Calculated properties

When KSnS₃ [P-1, triclinic] is calculated with r2SCAN+SOC, the valence spin splitting is 0.00 meV, the valence spin splitting coefficient α is 0.00 eV Å, the conduction spin splitting is 0.00 meV and the conduction spin splitting coefficient α is 0.00 eV Å. We ran r2SCAN+rVV10 on Cs₂KAgO₂ [Pnnm, orthorhombic] and found that its formation energy is -1.1 eV per atom. We ran r2SCAN on indium at the tin position (9-fold site) in LaRh₆Sn₄ [P-6m2, hexagonal] (site fraction 1/12) and found that its lattice constant a is 7.580 Å, its lattice constant c is 4.082 Å, its mean distance from the doped site to its 9 nearest neighbours is 2.675 Å and its change in volume per atom is 0.071 %. When K₂BaHgSb₂ [Pmc2₁, orthorhombic] is calculated with r2SCAN+rVV10, the density is 5.21 g/cm³, the energy above competing phases is -1 meV/atom and the cohesive energy is 2.49 eV/atom. We ran r2SCAN with HSE06 band edges on tantalum at the molybdenum position in scheelite-type BaMoO₄ [I4₁/a, tetragonal] (remark: further charges may be stable) and found that its emission width at 300 K (electron capture at charge 0) is 0.62 eV. We ran r2SCAN on a CsK₂(10-10) slab [P6₃/mmc, hexagonal] (terminated by Cs₂K over 2 K) and found that its tensile surface stress averaged over directions is 0.0 N/m. We ran r2SCAN on Hf₆P₂S [C2/m, monoclinic] and found that its states at Fermi level with spin-orbit coupling is 0.57 per eV per atom and its cohesive energy with spin-orbit coupling is 6.15 eV/atom. When ordered Hf₀.₇₅Ti₀.₂₅C [Pm-3m, cubic] is calculated with r2SCAN, the volume is 12 Å³ per atom. When CoPtSi₄ [P4/mmm, tetragonal] is calculated with r2SCAN, the reflectance (450 nm) is 38 %, the reflectance (550 nm) is 32 %, the reflectance (633 nm) is 36 % and the reflectance (650 nm) is 38 %. We ran PET-OMat-S (machine-learned potential) on Zn substituting for In (site 2 of 3) in In3Al2N3P2 [Cm] (1 in 9) and found that its substitution energy is 0.1 eV. We ran G₀W₀@r2SCAN (with r2SCAN's spin-orbit coupling added) on ordered Zn₂Ga₀.₅Al₀.₅AsSe₂ [P2, monoclinic] and found that its computed least direct gap by G0W0 with spin-orbit coupling is 2.17 eV and its computed excess of the least direct gap over the band gap by G0W0 with spin-orbit coupling is 0.00 eV. When PtHgSb [F-43m, cubic] is calculated with G₀W₀@r2SCAN, the lifetime of electrons at 2 eV by G0W0 is 12.7 fs, the inelastic mean free path of electrons at 2 eV by G0W0 is 10.6 nm, the inelastic mean free path of electrons at 5 eV by G0W0 is 2.0 nm, the lifetime of holes at 2 eV by G0W0 is 9.2 fs and the inelastic mean free path of holes at 2 eV by G0W0 is 5.2 nm. We ran r2SCAN on NiBi₂ [C2/m, monoclinic] (ε = +2.4% along [001], all other strain components zero) and found that its lowest optical phonon at the zone centre (negative if imaginary) is 46.15 cm⁻¹. We ran r2SCAN+U on Cu₃Ti₂Ta₂O₁₂ [Pn-3, cubic] and found that its bulk modulus is 234 GPa. When Nb3Ru [Pm-3n] is calculated with r2SCAN, the density is 9.281 g/cm³, the mean distance to the nearest neighbour is 2.647 Å, the lattice constant a is 5.141 Å and the mean distance from the Ru site to its 12 nearest neighbours is 2.874 Å. We ran HSE06 on Sr₂SiSe₄ [P2₁/m, monoclinic] and found that its computed band gap is 3.1 eV.